Calculated properties

* LiBa2NpS6 in C2/m: r²SCAN+rVV10 net spin moment 0.0 Bohr magnetons per atom
* Sn₂VSe₄Te₂ in #156: optPBE-vdW near-Fermi-level density of states (DOS, window half-width ≈ 0.2 eV) 0.481 states/eV per atom
* Y3Cu8Zn3 in Immm: r²SCAN hyperbolic window width 0.00 eV, mean imaginary dielectric constant ε₂ due to interband transitions at wavelengths of 800 to 2500 nm 53
* PrMgNi4 in F-43m: r²SCAN vibrational free energy at 50 K 31 meV per atom, vibrational free energy at 100 K 28 meV per atom, vibrational free energy at 200 K 11 meV per atom, vibrational free energy at 298 K -17 meV per atom, vibrational free energy at 600 K -147 meV per atom, vibrational free energy at 1000 K -378 meV per atom
* Cu₂SiSe₃(010) (Cc)/InGaSb₂(100) (P-4m2) [zincblende (110)] heterostructure: r²SCAN+rVV10 with HSE06 band edges valence-band offset (Cu₂SiSe₃ minus InGaSb₂) -0.62 eV, conduction-band offset (Cu₂SiSe₃ minus InGaSb₂) 0.68 eV
* VMo₂B₂ in #127: PET-OMAD-S (machine-learned potential) elastic stiffness c44 195.0 GPa, Poisson's ratio (Hill) 0.232, v_L (polycrystal) 7.906 km s⁻¹, polycrystalline shear wave velocity 4.671 km s⁻¹, Debye temperature from elastic wave velocities 701.1 K
* CdSnP₂(110) (I-42d)/InP(110) (F-43m) heterostructure: r²SCAN+rVV10 (remark: not checked against measurements) valence-band offset (CdSnP₂ minus InP) 0.05 eV, conduction-band offset (CdSnP₂ minus InP) -0.17 eV
* Ag₂S in #63: HSE06 electronic contribution to the dielectric constant 7.37, index of refraction 2.72, birefringence 0.236, reflectivity below the band gap 0.213, α_e 9.92 Å³ per formula unit; vs measured: Ag2S (P21/c): refractive index 3.55 (at 589 nm, only one index listed)
* TiVAu in P4/nmm: r²SCAN volume dependence of the magnetic moment, ∂ln m/∂ln V 2.86, bulk modulus 130 GPa
* LaPbO₂Br in #107: LDA hole effective mass (harmonic mean over directions) 2.741 m_0
* Ba₂LuO₃Cl in #129: PBEsol B_0 73 GPa
* K₂MnF₆ in #225: r²SCAN+U K-projected mean phonon frequency 115 cm⁻¹, Mn-projected mean phonon frequency 386 cm⁻¹, F-projected mean phonon frequency 302 cm⁻¹